[HSE06] In2TiO5 in Pnma: calculated energy band gap = 3.7 eV
[r2SCAN+rVV10] K3B6O10Br (11-20) in R3m: surface ionisation energy = 5.7 eV
[r2SCAN] SrAlSn3 in C2/m: free-carrier plasma frequency = 4.45 eV, vF,rms = 7.66 ×10⁵ m/s, ρ·λ = 20.9 ×10⁻¹⁶ Ω m², ωp,min = 2.28 eV, largest intraband plasma frequency = 6.37 eV, ρλ along the most favorable axis = 11.3 ×10⁻¹⁶ Ω m²
[r2SCAN] SrPdAu2 in R-3m: bandwidth of hyperbolic dispersion = 0.00 eV, average imaginary part of the interband relative permittivity (800–2500 nm) = 37
[G0W0+BSE] LiFeZr2O6 in R3: binding energy Eb of the lowest-energy direct exciton = 1.006 eV, lowest dipole-allowed exciton energy = 3.623 eV, refractive index n at 589 nm with electron-hole interaction = 2.168
[r2SCAN] V7CrGa4N4 in P-3m1: bulk modulus B = 166 GPa
[r2SCAN] SrNi4Sn2 in I4/mcm: real part of the dielectric function at 633 nm = -1.0, dielectric loss factor ε″ at 633 nm wavelength = 9.3
[r2SCAN+U and HSE06] Ni2Mo3O8 in P63mc: largest ωLO among the polar modes = 838 cm^-1